Computed values

willemite-II silicon nitride / GGA-PBEsol (remark: doubtful) / harmonic average of the effective mass of holes over crystal directions 1.319 m_e
At<sub>2</sub>BrCl<sub>5</sub> (Cm, no. 8) / r2SCAN+D3(BJ) (remark: doubtful: it relaxed to a cell whose proportions differ from the given one's by over 8%) / harmonic average of the effective mass of holes over crystal directions 1.202 m_e / G<sub>Hill</sub> 3.90 GPa / modulus of elasticity (Hill average) 10.54 GPa / highest zone-center phonon frequency of the computed cell 314.5 1/cm / VRH Poisson's ratio 0.352
AlN<sub>2</sub>Sc (C2/m, no. 12), keeping the GaAlN<sub>2</sub> lattice / GGA-PBEsol / harmonic average of the effective mass of holes over crystal directions 0.421 m_e
SiSn (I-4), +1.6% biaxial strain in the (001) plane / DFT-LDA / harmonic average of the effective mass of holes over crystal directions 0.072 m_e